DFT results

[PBEsol + spin-orbit coupling] stumpflite (PtSb): phonon energy at 50% accumulation of the 77 K electrical resistivity = 6.9 meV